Simulation summary

Pt$_{2}$Ni$_{6}$LaCaB$_{2}$ in P6/mmm, hexagonal / r²SCAN / d$_{NN}$(Ni–B): 2.00 Å / d$_{NN}$(Ni–Pt): 2.63 Å / d$_{NN}$(Ca–Ni): 2.90 Å / d$_{NN}$(La–Pt): 2.97 Å
BiInCs$_{2}$I$_{6}$ in R-3, rhombohedral / MS-B86bl / E$_{f}$: -0.96 eV/atom
ZnSbSe2S in P-1 / rVV10 / minimum optical phonon frequency ω$_{min}$ at the Γ point (imaginary modes negative): 18.11 cm-1
Bi$_{2}$Se$_{2}$S in Immm, orthorhombic / HSE06 + spin-orbit coupling / Seebeck coefficient S$_{a}$ of the undoped material at 300 K: -118 μV K⁻¹ / Seebeck coefficient S$_{a}$ of the undoped material at 600 K: -55 μV K⁻¹ / Seebeck coefficient S$_{a}$ of the undoped material at 900 K: -28 μV K⁻¹ / intrinsic S$_{bb}$(300 K): -21 μV K⁻¹ / intrinsic S$_{bb}$(600 K): -27 μV K⁻¹ / intrinsic S$_{bb}$(900 K): -66 μV K⁻¹
Y$_{4}$Te$_{3}$SeS$_{3}$ in C2, monoclinic / r²SCAN / mean high-frequency relative permittivity: 7.460 / static refractive index n(0) averaged over directions: 2.731
Ga$_{5}$Mn$_{2}$ in P4/mbm, tetragonal / r²SCAN / resistivity–mean free path product along the worst axis: 24.2 ×10⁻¹⁶ Ω m² / current spin polarisation P: 40 %
Ti(0001) deposited on rock salt-type LiF(110) / r2SCAN+rVV10 / interface spacing: 2.35 Å
Nb2NiAl8 in P4/mmm / MACE-MPA-0 (machine-learned potential) / minimum optical phonon frequency ω$_{min}$ at the Γ point (imaginary modes negative): 100.5 cm-1
Al$_{2}$MgSiN$_{4}$ in I-42m, tetragonal, aluminum vacancy, in the growth that favours it most / r2SCAN with HSE06 band edges / formation energy ΔE$_{f}$ with the Fermi level at the center of the bandgap: 7.25 eV
α-gallium nitride, lithium atom occupying a gallium lattice site paired with a beryllium atom occupying a gallium lattice site / HSE06 (remark: the host may rearrange around Be_Ga–Li_Ga(+1); shallow levels aren't counted) / max. stable charge state: 1 e
Zn$_{2}$PdY$_{2}$ in C2/m, monoclinic / r²SCAN / C$_{abs}$/V of a small sphere in water (400–700 nm): 29 μm²/μm³ / C$_{abs}$/V of a small sphere in water (700–1350 nm): 4.6 μm²/μm³
Pt$_{2}$RuSc$_{3}$ in P-3m1, trigonal, (10-10) face, 7.9 Å film / r²SCAN / workfunction: 3.54 eV
CrCl$_{2}$ (chromium(II) chloride) in Pnnm, orthorhombic / r2SCAN+U / ⟨q$_{Bader}$⟩(Cr): 1.38 e / ⟨q$_{Bader}$⟩(Cl): -0.69 e
NbTi$_{5}$ in Amm2, orthorhombic, (010) face, 9.8 Å film / r2SCAN+D3(BJ)-ATM / calculated electronic band gap: 0.00 eV
Cu$_{2}$NiRh in Pmm2, orthorhombic / r²SCAN / density of states within about 0.2 eV of the Fermi energy: 0.799 states/eV per atom / ⟨v$_{F}$⟩: 3.182 10⁵ m/s / degree of spin polarisation around E$_{F}$: -47.67 % / highest spin magnetic moment among all atomic sites: 0.739 μB / directionally averaged bare plasma frequency: 5.409 eV / direction-averaged resistivity scaling figure of merit (ρ$_{0λ}$): 8.998 10⁻¹⁶ Ω m²
Na3HfF7 in Cm / HSE06 / calculated minimum direct energy gap: 8.65 eV / calculated SOC-corrected band gap: 8.52 eV / calculated SOC-corrected minimum direct gap: 8.65 eV